{"compound": "BaSrAgSb", "space_group": "F-43m", "method": "PET-MAD-S 1.6 (machine-learned potential)", "cell volume V (16 atoms) [Å³]": 540.9}
{"compound": "YbNbO4", "space_group": "C2/c", "method": "DFT (r2SCAN)", "cell volume V (Z = 4) [Å³]": 285.6}
{"compound": "HfTiNbTe6", "space_group": "Cm", "method": "HSE06+D3(BJ)", "cell volume V [Å³]": 470.3, "number of atoms in the cell": 18}
{"compound": "Mg3ZnO4", "space_group": "R-3m", "method": "SevenNet-0 (machine-learned potential)", "cell volume V (hexagonal axes) [Å³]": 234.7, "number of formula units Z": 3}
{"compound": "Y2ScInN4", "space_group": "P2/m", "method": "rSCAN", "cell volume V [Å³]": 106.4, "number of formula units Z": 1}
{"compound": "Mg2Ni4AsP3", "space_group": "Amm2", "method": "DFT-PBEsol", "cell volume V [Å³]": 272.2, "number of formula units Z": 2, "volume per atom [Å³]": 13.61}
{"compound": "In3GaAl2Sb6", "space_group": "P3m1", "method": "DFT-PBEsol", "cell volume V [Å³]": 380.9, "number of formula units Z": 1}
{"compound": "barium zirconium selenide", "space_group": "I4/mcm", "method": "hybrid DFT (HSE06)", "cell volume V [Å³]": 563.1, "number of atoms in the cell": 20, "volume per atom [Å³]": 28.15}